DFT results

At the r2SCAN level, CuNiCoGe2 (Pmma) shows a 11 component of the elastic stiffness tensor in Voigt notation of 299 GPa, a 12 component of the elastic stiffness tensor in Voigt notation of 95.5 GPa, a 13 component of the elastic stiffness tensor in Voigt notation of 95.5 GPa, a 22 component of the elastic stiffness tensor in Voigt notation of 260 GPa, a 23 component of the elastic stiffness tensor in Voigt notation of 90.6 GPa and a 33 component of the elastic stiffness tensor in Voigt notation of 280 GPa. At the r2SCAN level, Cu3Y2Si (Pmm2) shows a 11 component of the elastic stiffness tensor in Voigt notation of 88.4 GPa, a 12 component of the elastic stiffness tensor in Voigt notation of 64.0 GPa, a 13 component of the elastic stiffness tensor in Voigt notation of 80.9 GPa, a 22 component of the elastic stiffness tensor in Voigt notation of 190 GPa, a 23 component of the elastic stiffness tensor in Voigt notation of 74.6 GPa and a 33 component of the elastic stiffness tensor in Voigt notation of 164 GPa. At the r2SCAN level, HfZrTiRh (Imm2) shows a 44 component of the elastic stiffness tensor in Voigt notation of 66.8 GPa, a 55 component of the elastic stiffness tensor in Voigt notation of 47.0 GPa and a 66 component of the elastic stiffness tensor in Voigt notation of 49.6 GPa. According to r2SCAN, Ga4Ca5 (C2/m) has a 46 component of the elastic stiffness tensor in Voigt notation of 3.6 GPa. At the r2SCAN level, Pd3SrGe2 (Imma) shows a 44 component of the elastic stiffness tensor in Voigt notation of 36.7 GPa, a 55 component of the elastic stiffness tensor in Voigt notation of 47.9 GPa and a 66 component of the elastic stiffness tensor in Voigt notation of 38.9 GPa. According to r2SCAN, ZnZr4N3 (P63/mmc) has a 11 component of the elastic stiffness tensor in Voigt notation of 345 GPa, a 12 component of the elastic stiffness tensor in Voigt notation of 113 GPa, a 13 component of the elastic stiffness tensor in Voigt notation of 111 GPa, a 33 component of the elastic stiffness tensor in Voigt notation of 269 GPa and a 44 component of the elastic stiffness tensor in Voigt notation of 87.7 GPa. At the r2SCAN level, In12PdLa4 (Im-3m) shows a 11 component of the elastic stiffness tensor in Voigt notation of 111 GPa, a 12 component of the elastic stiffness tensor in Voigt notation of 37.6 GPa and a 44 component of the elastic stiffness tensor in Voigt notation of 41.4 GPa. At the r2SCAN level, Mo2LaGe2C (P4/mmm) shows a 11 component of the elastic stiffness tensor in Voigt notation of 364 GPa, a 12 component of the elastic stiffness tensor in Voigt notation of 85.9 GPa, a 13 component of the elastic stiffness tensor in Voigt notation of 82.4 GPa, a 33 component of the elastic stiffness tensor in Voigt notation of 263 GPa, a 44 component of the elastic stiffness tensor in Voigt notation of 85.7 GPa and a 66 component of the elastic stiffness tensor in Voigt notation of 85.7 GPa. According to r2SCAN, V3Co (Pm-3n) has a 11 component of the elastic stiffness tensor in Voigt notation of 442 GPa, a 12 component of the elastic stiffness tensor in Voigt notation of 122 GPa and a 44 component of the elastic stiffness tensor in Voigt notation of 99.0 GPa. At the r2SCAN level, Sr7Nb6O21 (R-3) shows a 15 component of the elastic stiffness tensor in Voigt notation of -3.0 GPa. According to r2SCAN, CaRu2GeP (I4mm) has a 11 component of the elastic stiffness tensor in Voigt notation of 247 GPa, a 12 component of the elastic stiffness tensor in Voigt notation of 97.0 GPa, a 13 component of the elastic stiffness tensor in Voigt notation of 72.6 GPa, a 33 component of the elastic stiffness tensor in Voigt notation of 147 GPa, a 44 component of the elastic stiffness tensor in Voigt notation of 63.9 GPa and a 66 component of the elastic stiffness tensor in Voigt notation of 117 GPa. According to r2SCAN, La3Co (Pnma) has a 11 component of the elastic stiffness tensor in Voigt notation of 53.3 GPa, a 12 component of the elastic stiffness tensor in Voigt notation of 14.7 GPa, a 13 component of the elastic stiffness tensor in Voigt notation of 23.0 GPa, a 22 component of the elastic stiffness tensor in Voigt notation of 42.9 GPa, a 23 component of the elastic stiffness tensor in Voigt notation of 28.4 GPa and a 33 component of the elastic stiffness tensor in Voigt notation of 52.1 GPa.